DFT results

Experimentally, CaAl2O4 (P21/c) has a refractive index of 1.643 (at 589 nm).
Q: What does HSE06+BSE give for CaAl2O4 (monocalcium aluminate) (No. 63)?
A: The n at 589 nm including e–h interaction is 1.853.

Task: estimate the r²SCAN with HSE06 band edges result for Bi on Ag's site in AgBiSCl2 (Cmcm) (in the growth that favours it most) (remark: further charges may be stable).
Answer: E_f(q = +2, E_F = E_VBM) -1.74 eV and E_f(q = +1, E_F = E_VBM) -0.06 eV

Q: What does r²SCAN+rVV10 give for the hexagonal CdSe(11-20)/tetragonal SrMoO4(112) interface?
A: The work of separation is 0.53 J/m2, the shortest interatomic distance across the interface is 2.28 angstrom and the interface dipole Δ is 0.26 eV.

Task: estimate the HSE result for hexagonal LiBH4 (P63mc).
Answer: calculated minimum vertical gap between the valence and conduction bands 8.48 eV

Q: What does HSE give for Ba3La (Pmm2) (remark: without LO-TO splitting)?
A: The highest phonon wavenumber at q = 0 (without LO–TO splitting) is 85 cm-1.

Q: What does HSE06 + spin-orbit coupling give for hole-type charge carriers in As1 F4 K1 O1 (No. 14) (remark: The holes are so heavy that they may hop rather than move in bands, which the calculation assumes)?
A: The thermopower at 900 K for a doping level of 1e+18 cm⁻³ is 853 μV/K, the thermopower at 900 K for a doping level of 1e+19 cm⁻³ is 655 μV/K, the thermopower at 900 K for a doping level of 1e+20 cm⁻³ is 456 μV/K and the thermopower at 900 K for a doping level of 1e+21 cm⁻³ is 259 μV/K.

Task: estimate the GGA-PBEsol result for La1 Pd4 Zn1 (No. 216).
Answer: near-Fermi-level density of states (DOS, window half-width ≈ 0.2 eV) 0.392 states/eV per atom and E − E(Cmmm) 113.3 meV/atom

Q: What does r²SCAN give for V2AlC on InGaP2(110)?
A: The interfacial energy γ is 0.61 J/m2.

Q: What does r²SCAN give for Au1 Ba1 Sr3 (No. 221) (remark: metallic, and in good metals electrons carry most of the heat)?
A: The Pugh ratio (K/G) is 1.83, the longitudinal speed of sound is 2.81 km s⁻¹, the shear-wave speed c_s is 1.58 km s⁻¹, the mean sound speed is 1.76 km s⁻¹, the Debye temperature θ_D is 143 K and the minimum phonon thermal conductivity is 0.25 W m-1 K-1.

Q: What does HSE12 give for LaScRh (P4/nmm)?
A: The calculated band gap E_g is 0.00 eV.

Q: What does r²SCAN shifted to the HSE06 gap give for Cu1 O1 S1 Sc1 (No. 166)?
A: The calculated optical absorption onset relative to E_g is 0.53 eV, the direct absorption edge (α = 10 μm⁻¹) is 2.99 eV, the direct contribution to the absorption coefficient at 589 nm is 0.00 per μm and the ideal solar cell efficiency for a 0.5 μm thick absorber with direct absorption only is 6.0 %.

Q: What does r²SCAN+rVV10 give for C14H17N3S (No. 2)?
A: The energy above hull (E_hull) is 174 meV/atom, the E_coh is 4.76 eV per atom and the mass per unit volume is 1.33 g/cc.

Q: What does PET-OMat-S (machine-learned potential) give for Al3 Ir2 Nb1 (No. 123) (in the NbNi2Al3 lattice)?
A: The polycrystalline shear modulus in the Voigt-Reuss-Hill approximation is 133.1 GPa, the Young's modulus (Voigt–Reuss–Hill average) is 343.4 GPa, the stiffness matrix element C11 is 487.9 GPa, the stiffness matrix element C12 is 157.3 GPa, the stiffness matrix element C13 is 205.4 GPa and the stiffness matrix element C33 is 356.3 GPa.

Q: What does r²SCAN+D3(BJ) give for neutral interstitial H in Pt1 Se2 Te2 Zr1 (No. 164) (supercell of 24 atoms)?
A: The near-Fermi-level density of states (DOS, window half-width ≈ 0.4 eV) is 0.208 states/eV per atom.

Q: What does r²SCAN give for Co2 La1 P1 Si1 (No. 107)?
A: The wavelength of the reflectance dip is 490 nm and the reflectance at the dip is 36 %.

Q: What does BLYP give for Al1 In1 Ni1 Pd1 (No. 216)?
A: The calculated band gap E_g is 0.00 eV.

Q: What does r²SCAN give for Co1 Rh1 Si1 (No. 129)?
A: The DOS at the Fermi level is 0.38 per eV per atom.

Experimentally, ThOSe (P4/nmm) has a = 4.038, c = 7.019 Å (PbFCl type, X-ray diffraction).
Q: What does HSEsol give for ThOSe (P4/nmm)?
A: The unit cell dimension a is 3.992 angstrom and the c-axis length is 6.978 angstrom.

Q: What does GGA-PBEsol give for Cu1 Ni1 Rh1 Si1 (No. 216) (remark: without LO-TO splitting)?
A: The highest phonon wavenumber at q = 0 (without LO–TO splitting) is 282 cm-1.

Q: What does r²SCAN+U give for tetragonal perovskite bismuth cobaltite?
A: The electric field gradient V_zz at Bi is -33.0 ×10²¹ V/m², the Bi quadrupolar asymmetry parameter η_Q is 0.00, the magnitude of the Bi quadrupole coupling constant is 336 MHz, the highest Bi NQR frequency is 56.1 MHz, the electric field gradient V_zz at Co is 14.6 ×10²¹ V/m² and the Co quadrupolar asymmetry parameter η_Q is 0.00.

Q: What does r²SCAN+rVV10 give for Br1 C2 K5 N4 (No. 139)?
A: The net magnetic moment μ is 0.00 μB per atom.

Task: estimate the r²SCAN result for Al3 Pt1 Sc3 Si2 (No. 189).
Answer: ε_2^inter(3 eV) 15 and ε_2^inter(5 eV) 8.9

Q: What does r²SCAN+rVV10 give for Ag2 K1 Rb3 Sb2 (No. 6)?
A: The slope of E_g versus pressure is 6.9 meV/GPa, the calculated bandgap volume deformation potential α_V is -0.13 eV, the calculated derivative of the smallest direct gap with respect to ln V is 0.52 eV and the inverse volume compressibility is 19.3 GPa.

Task: estimate the r²SCAN result for Co15 Mn2 Y2 (No. 166).
Answer: local magnetic moment on Y -0.25 μB and local magnetic moment on Mn 3.48 μB